Formula & Space group & Case & Functional & Remark & Result & expt. \\
\hline
ScBiO₄ & #65 & - & HSE06+SOC & - & undoped Seebeck coefficient at 900 K -797 μV/K & - \\
TaRu₃Ba₄O₁₂ & #166 & - & r²SCAN & - & magnetization M 0.00 μB/atom & - \\
MnHgF₆ & #148 & - & HSE06 & - & largest absolute integrated magnetization in any Mn atomic sphere 2.54 μB & - \\
Sr₄SbAsO & #107 & As vacancy & r2SCAN+rVV10 with HSE06 band edges & - & (3+/2+) thermodynamic transition level above the valence band edge 0.05 eV; (3+/2+) thermodynamic transition level below the conduction band edge 1.69 eV; (2+/1+) thermodynamic transition level above the valence band edge 0.86 eV; (2+/1+) thermodynamic transition level below the conduction band edge 0.88 eV; (1+/0) thermodynamic transition level above the valence band edge 1.73 eV; (1+/0) thermodynamic transition level below the conduction band edge 0.01 eV & - \\
PdIr₃ & #139 & - & r²SCAN & - & mean Bader atomic volume of iridium 14.8 Å3; mean Bader atomic volume of palladium 12.8 Å3 & - \\
Hf₂CaLi₂N₄ & #166 & - & r²SCAN & - & heat of formation -1.57 eV/atom & - \\
Bi₂Pd₉Te & #123 & - & r²SCAN & - & Pd 4d PDOS per atom integrated over occupied states 9.3; band center ε_4d − EF of occupied Pd states -2.76 eV; Bi 6s PDOS per atom integrated over occupied states 1.7; band center ε_6s − EF of occupied Bi states -11.50 eV; Bi 6p PDOS per atom integrated over occupied states 2.9; band center ε_6p − EF of occupied Bi states -4.71 eV & - \\
Rb₂PBr₅ & #107 & - & BLYP+D3(BJ) & without LO-TO splitting & highest optical phonon frequency at Γ 353 cm^-1 & - \\
ScPSe₃ & #148 & - & r2SCAN+rVV10 & - & strain ε of the layer when freed from the bulk -0.2 %; interlayer spacing in the crystal 6.49 Å; shortest distance between atoms in adjacent layers 3.81 Å & - \\
schreibersite (Fe₃P) & - & - & r²SCAN & - & shear modulus of elasticity 74 GPa; modulus of elasticity in tension 194 GPa & - \\
SnGeO₄ & #109 & Sb dopant on a Ge site & HSE06 & - & (1+/0) thermodynamic transition level above the valence band edge 3.04 eV; (1+/0) thermodynamic transition level below the conduction band edge 0.01 eV & - \\
AlAs₁₋ₓSbₓ (x = 0.5625)–InₓGa₁₋ₓAs (x = 0.375) heterointerface (substrate: InP(110)) & - & - & HSE06+SOC & - & CBM of In₀.₃₇₅Ga₀.₆₂₅As relative to AlAs₀.₄₃₇₅Sb₀.₅₆₂₅ -0.828 eV; VBM of AlAs₀.₄₃₇₅Sb₀.₅₆₂₅ relative to In₀.₃₇₅Ga₀.₆₂₅As 0.004 eV; calculated band gap of AlAs₀.₄₃₇₅Sb₀.₅₆₂₅ 1.399 eV; calculated band gap of In₀.₃₇₅Ga₀.₆₂₅As 0.575 eV & - \\
β-Ga2O3 & C2/m & Hf on Ga's site next to S on O's site & HSE06 & Hf_Ga–S_O(+5) may not be converged; the host may rearrange around Hf_Ga–S_O(+5); S_O(+4) may not be converged; the host may rearrange around S_O(+4) & complex binding energy (> 0 is attractive) for Fermi level at the host's own trapped hole's level -1.62 eV & - \\
Rh₂VMn & #123 & (3,3) superlattice & MACE-MPA-0 (machine-learned potential) & not the ground state & volume 13.9 Å^3/atom & - \\
WYN₃ & #11 & - & r2SCAN+SOC & - & undoped Seebeck coefficient at 900 K -271 μV/K & - \\
Ti₃N₂ & #167 & - & r²SCAN & - & maximum ρλ over the transport axes 22.6 ×10⁻¹⁶ Ω m² & - \\
CsF & #194 & - & r²SCAN & - & shear modulus of elasticity 10 GPa; modulus of elasticity in tension 27 GPa & CsF (NaCl structure, Fm-3m): shear modulus = 9.61 GPa (polycrystal, 298 K, Voigt-Reuss-Hill average of single-crystal constants, from single-crystal elastic constants), Young's modulus = 25.41 GPa (polycrystal, 298 K, Voigt-Reuss-Hill average of single-crystal constants, from single-crystal elastic constants) \\
Y₂LaP₃ & #164 & - & r²SCAN & - & La 5d PDOS per atom integrated over occupied states 2.0; La 4f PDOS per atom integrated over occupied states 0.2; band center ε_4f − EF of occupied La states -1.41 eV; Y 4d PDOS per atom integrated over occupied states 1.9; P 3p PDOS per atom integrated over occupied states 4.0; band center ε_3p − EF of occupied P states -1.92 eV & - \\
hexagonal AuSn (101̄1) on orthorhombic AuSn₄ (010) & - & - & r2SCAN+rVV10 & - & shortest interatomic distance across the interface 2.74 Å & - \\
Mg4PdPt2Au & R-3m & - & r²SCAN & - & density of states at the Fermi level 0.31 per eV per atom & - \\
trigonal Nd₂O₂Se (011̄1) on tetragonal SnO (001) & - & - & r2SCAN+rVV10 & - & interfacial work of separation 0.43 J/m^2; shortest interatomic distance across the interface 3.29 Å; interface dipole Δ 0.34 eV & - \\
kesterite-type NiCu₂GeS₄ & - & - & PET-OMat-S (machine-learned potential) & - & heat of formation -0.33 eV/atom & - \\
kiddcreekite (WSnCu₆S₈) & - & Cu on the Sn site, at the allowed chemical potentials that minimize its formation energy & r2SCAN with HSE06 band edges & - & E_form at the VBM (q = -2) 2.69 eV; E_form at the VBM (q = -3) 4.77 eV & - \\
SnTe & #194 & - & r²SCAN & - & mass per unit volume 6.204 g/cc; average nearest-neighbor distance ⟨dNN⟩ 3.212 Å; lattice parameter along the a axis 4.399 Å; c-axis length 7.869 Å; average nearest-neighbor distance at the 6-coordinate Te site 3.212 Å & SnTe (Fm-3m): density = 6.47 g/cm³ \\